DFT results

## Au₇P₁₀I [P3̄1m], electrons
r²SCAN+SOC results
remark: The undoped crystal's own electrons and holes change the coefficient by 10 μV/K or more up to 10¹⁸ per cm³ at 600 K and up to 10¹⁹ at 900 K, and the second set's often at heavier doping and lower temperature too. Those values hang on the gap, and on giving electrons and holes the same relaxation time. r2SCAN usually makes a gap too narrow. HSE06 gives these bands a gap of 0.83 eV
Seebeck coefficient at 600 K (doping 1e+18 per cm³): -412 μV/K
Seebeck coefficient at 600 K (doping 1e+19 per cm³): -283 μV/K
Seebeck coefficient at 600 K (doping 1e+20 per cm³): -118 μV/K

## LaAu₃Sc₄O₁₂ [Im3̄], electrons
r²SCAN+SOC results
Seebeck coefficient at 600 K (doping 1e+18 per cm³): -735 μV/K
Seebeck coefficient at 600 K (doping 1e+19 per cm³): -537 μV/K
Seebeck coefficient at 600 K (doping 1e+20 per cm³): -340 μV/K
Seebeck coefficient at 600 K (doping 1e+21 per cm³): -159 μV/K

## SrAl₂Si₂ [P3̄m1], holes
r²SCAN+SOC results
remark: The undoped crystal's own electrons and holes change the coefficient by 10 μV/K or more up to 10²⁰ per cm³ at 300 K, up to 10²⁰ at 600 K and up to 10²¹ at 900 K, and the second set's often at heavier doping and lower temperature too. Those values, of which some even have their sign reversed, hang on the overlap, and on giving electrons and holes the same relaxation time. r2SCAN can close a real gap. HSE06 gives these bands no gap
Seebeck coefficient at 600 K (doping 1e+18 per cm³): -51 μV/K
Seebeck coefficient at 600 K (doping 1e+19 per cm³): -50 μV/K
Seebeck coefficient at 600 K (doping 1e+20 per cm³): -35 μV/K
Seebeck coefficient at 600 K (doping 1e+21 per cm³): 62 μV/K

## RbKS [Pnma], electrons
r²SCAN+SOC results
Seebeck coefficient at 600 K (doping 1e+18 per cm³): -439 μV/K
Seebeck coefficient at 600 K (doping 1e+19 per cm³): -246 μV/K
Seebeck coefficient at 600 K (doping 1e+20 per cm³): -88 μV/K

## α-Na2S2 [P-62m], electrons
r²SCAN+SOC results
remark: The undoped crystal's own electrons and holes change the coefficient by 10 μV/K or more up to 10¹⁸ per cm³ at 900 K, and the second set's often at heavier doping and lower temperature too. Those values hang on the gap, and on giving electrons and holes the same relaxation time. r2SCAN usually makes a gap too narrow. HSE06 gives these bands a gap of 1.89 eV
Seebeck coefficient at 600 K (doping 1e+18 per cm³): -647 μV/K
Seebeck coefficient at 600 K (doping 1e+19 per cm³): -450 μV/K
Seebeck coefficient at 600 K (doping 1e+20 per cm³): -265 μV/K
Seebeck coefficient at 600 K (doping 1e+21 per cm³): -123 μV/K

## Cd₄Al₆O₁₂Te [I4̄3m], holes
HSE06+SOC results
remark: The holes are so heavy that they may hop rather than move in bands, which the calculation assumes
Seebeck coefficient at 600 K (doping 1e+18 per cm³): 807 μV/K
Seebeck coefficient at 600 K (doping 1e+19 per cm³): 608 μV/K
Seebeck coefficient at 600 K (doping 1e+20 per cm³): 410 μV/K
Seebeck coefficient at 600 K (doping 1e+21 per cm³): 205 μV/K

## Te₂O₃F₂ [P1̄], electrons
r²SCAN+SOC results
Seebeck coefficient at 600 K (doping 1e+18 per cm³): -674 μV/K
Seebeck coefficient at 600 K (doping 1e+19 per cm³): -476 μV/K
Seebeck coefficient at 600 K (doping 1e+20 per cm³): -283 μV/K
Seebeck coefficient at 600 K (doping 1e+21 per cm³): -116 μV/K

## double perovskite Ba₂ScTaO₆ [Fm3̄m], holes
r²SCAN+SOC results
Seebeck coefficient at 600 K (doping 1e+18 per cm³): 820 μV/K
Seebeck coefficient at 600 K (doping 1e+19 per cm³): 622 μV/K
Seebeck coefficient at 600 K (doping 1e+20 per cm³): 424 μV/K
Seebeck coefficient at 600 K (doping 1e+21 per cm³): 228 μV/K

## AgSnSbS₄ [Imma], electrons
r²SCAN+SOC results
remark: The undoped crystal's own electrons and holes change the coefficient by 10 μV/K or more up to 10¹⁹ per cm³ at 300 K, up to 10²⁰ at 600 K and up to 10²⁰ at 900 K, and the second set's often at heavier doping and lower temperature too. Those values hang on the gap, and on giving electrons and holes the same relaxation time. r2SCAN usually makes a gap too narrow. HSE06 gives these bands a gap of 0.43 eV
Seebeck coefficient at 600 K (doping 1e+18 per cm³): -62 μV/K
Seebeck coefficient at 600 K (doping 1e+19 per cm³): -76 μV/K
Seebeck coefficient at 600 K (doping 1e+20 per cm³): -119 μV/K

## Au₃P₁₁ [Cm], electrons
HSE06+SOC results
Seebeck coefficient at 600 K (doping 1e+18 per cm³): -621 μV/K
Seebeck coefficient at 600 K (doping 1e+19 per cm³): -424 μV/K
Seebeck coefficient at 600 K (doping 1e+20 per cm³): -233 μV/K
Seebeck coefficient at 600 K (doping 1e+21 per cm³): -75 μV/K

## Sr₂O(CN₂) [R3̄m], electrons
r²SCAN+SOC results
Seebeck coefficient at 600 K (doping 1e+18 per cm³): -682 μV/K
Seebeck coefficient at 600 K (doping 1e+19 per cm³): -485 μV/K
Seebeck coefficient at 600 K (doping 1e+20 per cm³): -290 μV/K
Seebeck coefficient at 600 K (doping 1e+21 per cm³): -120 μV/K

## SrCaGaGeN [P21/m], holes
r²SCAN+SOC results
remark: The undoped crystal's own electrons and holes change the coefficient by 10 μV/K or more up to 10¹⁸ per cm³ at 300 K, up to 10¹⁹ at 600 K and up to 10²⁰ at 900 K, and the second set's often at heavier doping and lower temperature too. Those values hang on the gap, and on giving electrons and holes the same relaxation time. r2SCAN usually makes a gap too narrow. HSE06 gives these bands a gap of 0.49 eV
Seebeck coefficient at 600 K (doping 1e+18 per cm³): 129 μV/K
Seebeck coefficient at 600 K (doping 1e+19 per cm³): 190 μV/K
Seebeck coefficient at 600 K (doping 1e+20 per cm³): 141 μV/K
Seebeck coefficient at 600 K (doping 1e+21 per cm³): 35 μV/K

## BaVO₃Cl [Pnma], holes
r²SCAN+SOC results
Seebeck coefficient at 600 K (doping 1e+18 per cm³): 755 μV/K
Seebeck coefficient at 600 K (doping 1e+19 per cm³): 557 μV/K
Seebeck coefficient at 600 K (doping 1e+20 per cm³): 358 μV/K
Seebeck coefficient at 600 K (doping 1e+21 per cm³): 155 μV/K

## beryllium selenide [P4₂/mnm], holes
HSE06+SOC results
Seebeck coefficient at 600 K (doping 1e+18 per cm³): 595 μV/K
Seebeck coefficient at 600 K (doping 1e+19 per cm³): 399 μV/K
Seebeck coefficient at 600 K (doping 1e+20 per cm³): 215 μV/K
Seebeck coefficient at 600 K (doping 1e+21 per cm³): 81 μV/K

## Rb₂AgAsS₄ [P1̄], holes
r²SCAN+SOC results
Seebeck coefficient at 600 K (doping 1e+18 per cm³): 749 μV/K
Seebeck coefficient at 600 K (doping 1e+19 per cm³): 551 μV/K
Seebeck coefficient at 600 K (doping 1e+20 per cm³): 354 μV/K
Seebeck coefficient at 600 K (doping 1e+21 per cm³): 164 μV/K

## Ba2AuInO4 [P4/mmm], holes
r²SCAN+SOC results
Seebeck coefficient at 600 K (doping 1e+18 per cm³): 805 μV/K
Seebeck coefficient at 600 K (doping 1e+19 per cm³): 607 μV/K
Seebeck coefficient at 600 K (doping 1e+20 per cm³): 409 μV/K
Seebeck coefficient at 600 K (doping 1e+21 per cm³): 219 μV/K